Calculated properties

| compound | space group | system | method | remark | result |
|---|---|---|---|---|---|
| B19 WIr | - | - | HSE06 hybrid DFT | - | mean density of states in a window of roughly ±0.2 eV centred on E_F 0.490 states/eV per atom; mean Fermi velocity ⟨v_F⟩ 6.427 10⁵ m/s |
| In4NPBi2 | No. 156 | - | WC | - | mean density of states in a window of roughly ±0.2 eV centred on E_F 0.404 states/eV per atom |
| CaYFe2O5 | No. 123 | on the lattice of BaYFe2O5 | DFT (PBEsol) | - | mean density of states in a window of roughly ±0.2 eV centred on E_F 0.397 states/eV per atom; spin polarization ratio near the Fermi energy -35.69 %; highest spin magnetic moment among all atomic sites 2.907 Bohr magnetons |
| In3GaP2Bi2 | No. 38 | on the lattice of In3GaP2Sb2 | PBEsol+D3(BJ) | - | mean density of states in a window of roughly ±0.2 eV centred on E_F 0.068 states/eV per atom |
| Mg2ZrAu4Ge | No. 123 | - | HSE06 hybrid DFT | - | mean density of states in a window of roughly ±0.2 eV centred on E_F 0.336 states/eV per atom; Voigt–Reuss–Hill shear modulus 30.79 GPa; Young's modulus E in the Hill approximation 83.37 GPa; C11 141.5 GPa; C12 53.33 GPa; C13 82.87 GPa |
| MnNi6Ga | No. 187 | - | HISS | - | mean density of states in a window of roughly ±0.2 eV centred on E_F 0.328 states/eV per atom; spin polarization ratio near the Fermi energy -28.91 %; highest spin magnetic moment among all atomic sites 4.203 Bohr magnetons |
| Nb4InGa | C2/m | - | AM05 | - | mean density of states in a window of roughly ±0.2 eV centred on E_F 0.953 states/eV per atom |
| Rh3Cd2In | P4/mmm | - | MS0 | - | mean density of states in a window of roughly ±0.2 eV centred on E_F 0.433 states/eV per atom |
| NbTiSi | No. 139 | - | DFT-LDA | - | mean density of states in a window of roughly ±0.2 eV centred on E_F 0.690 states/eV per atom |
| Hf2PdN | No. 194 | - | HISS | - | mean density of states in a window of roughly ±0.2 eV centred on E_F 0.475 states/eV per atom |
| Zr5Ti4Ir4 (101) | No. 87 | 7.9 Å film | MS1 | - | mean density of states in a window of roughly ±0.2 eV centred on E_F 0.996 states/eV per atom |
| CaScTaCu2 | I-4m2 | - | HSE06 hybrid DFT | doubtful: it relaxed to a cell whose proportions differ from the given one's by over 8% | mean density of states in a window of roughly ±0.2 eV centred on E_F 1.075 states/eV per atom |
| SrZnInAl2 | Imm2 | - | rSCAN | - | mean density of states in a window of roughly ±0.2 eV centred on E_F 0.215 states/eV per atom |
| BaCu2In | R-3m | - | HSEsol+SOC | - | mean density of states in a window of roughly ±0.2 eV centred on E_F 0.546 states/eV per atom; mean Fermi velocity ⟨v_F⟩ 5.410 10⁵ m/s |
| gamma titanium aluminide | - | - | DFT-LDA | - | mean density of states in a window of roughly ±0.2 eV centred on E_F 1.244 states/eV per atom; mean Fermi velocity ⟨v_F⟩ 2.908 10⁵ m/s |
| PtAu5 | No. 12 | at 12 GPa | r2SCAN+SOC | - | mean density of states in a window of roughly ±0.2 eV centred on E_F 0.343 states/eV per atom |
| Pd2Au2Al (110) | No. 139 | 8.2 Å film | HISS | - | mean density of states in a window of roughly ±0.2 eV centred on E_F 0.190 states/eV per atom |
| Ti2InN MAX phase | - | +3% biaxial strain in the (0001) plane | MS-PBEl | - | mean density of states in a window of roughly ±0.2 eV centred on E_F 0.594 states/eV per atom; energy difference ΔE with respect to the unstrained lattice 17.14 meV per atom; half-trace of the in-plane stress tensor (compression negative) 6.204 GPa |
| MgSc2Ru | P4/mmm | on the lattice of MgSc2Zr | DFT-LDA | - | mean density of states in a window of roughly ±0.2 eV centred on E_F 0.556 states/eV per atom; mean Fermi velocity ⟨v_F⟩ 4.320 10⁵ m/s |
| Al3W2V | P4/mmm | on the lattice of Ta3W2V | HSE06 hybrid DFT | - | mean density of states in a window of roughly ±0.2 eV centred on E_F 0.417 states/eV per atom; spin polarization ratio near the Fermi energy -0.14 %; highest spin magnetic moment among all atomic sites 3.057 Bohr magnetons |
| NbZr3 | No. 25 | - | SOGGA | - | mean density of states in a window of roughly ±0.2 eV centred on E_F 1.168 states/eV per atom; mean Fermi velocity ⟨v_F⟩ 3.455 10⁵ m/s |
| V2Sn | No. 139 | at 9 GPa | rVV10 | - | mean density of states in a window of roughly ±0.2 eV centred on E_F 0.688 states/eV per atom; mean Fermi velocity ⟨v_F⟩ 3.213 10⁵ m/s |
| titanium diarsenide (TiAs2) | No. 181 | - | v2-sregTM | doubtful | mean density of states in a window of roughly ±0.2 eV centred on E_F 0.497 states/eV per atom |
| Ir5GaAl4 | P4/mmm | +4.5% shear strain between [110] and [001] | HSE12s | - | mean density of states in a window of roughly ±0.2 eV centred on E_F 0.182 states/eV per atom; energy difference ΔE with respect to the unstrained lattice 11.62 meV per atom; shearing stress 6.185 GPa |